the study of doping limits (r²SCAN+rVV10, against HSE06's band edges) predicts that In5SnSb3Te in C222_1 has a VBM-referenced Fermi energy at the hole-doping limit of 0.25 eV and an n-type pinning energy below the CBM of -0.16 eV.